Computed values

BEEF-vdW gives tetragonal Mn2Au3Cu in P4/mmm a cell volume V (6 atoms) of 99.01 Å³. DFT (r2SCAN) predicts that monoclinic Li4GeO4 in C2/c has a volume of the unit cell of 391.3 Å³, a number of formula units Z of 4 and a volume per atom of 10.87 Å³. DFT (PBEsol) predicts that tetragonal PtAuAgZn in P4mm has a unit-cell volume (Z = 1) of 61.66 Å³ and a volume per atom of 15.42 Å³. MACE-MPA-0 (machine-learned potential) predicts that orthorhombic InAl3Sb4 in Pmm2 has a volume of the conventional unit cell of 250.3 Å³ and a number of formula units Z of 1. r2SCAN+U predicts that monoclinic CsLi3Ni10Te2O18 in C2/m has a volume of the unit cell (68 atoms) of 790.2 Å³ and a volume per atom of 11.62 Å³. HSE03 gives cubic HfZr3CN3 in Pm-3m a volume of the unit cell (Z = 1) of 96.42 Å³. HISS+SOC gives orthorhombic YC in Cmcm a cell volume V of 127.9 Å³ and a number of atoms in the cell of 8. PET-MAD-S 1.6 (machine-learned potential) gives rhombohedral YAl4N5 in R-3m a volume of the conventional unit cell (hexagonal axes) of 284.5 Å³ and a number of atoms in the cell of 30.